Sc$_{8}$GaC$_{4}$ (space group No. 87)
functional: r2SCAN
Bader partial charge averaged over Sc sites: 1.46 e
Bader partial charge averaged over Ga sites: -2.02 e
Bader partial charge averaged over C sites: -2.41 e

C$_{10}$H$_{7}$F$_{2}$MnO$_{2}$ (space group No. 2)
functional: r²SCAN+rVV10
Bader partial charge averaged over Mn sites: 1.05 e
Bader partial charge averaged over H sites: 0.10 e
Bader partial charge averaged over C sites: 0.21 e
Bader partial charge averaged over O sites: -1.22 e
Bader partial charge averaged over F sites: -0.69 e

MgHf3N (space group Cmcm)
functional: r2SCAN
Bader partial charge averaged over Mg sites: 1.40 e
Bader partial charge averaged over Hf sites: 0.23 e
Bader partial charge averaged over N sites: -2.08 e

C$_{8}$H$_{16}$O$_{4}$ (space group No. 79)
functional: r²SCAN+rVV10
Bader partial charge averaged over C sites: 0.49 e
Bader partial charge averaged over H sites: 0.04 e
Bader partial charge averaged over O sites: -1.14 e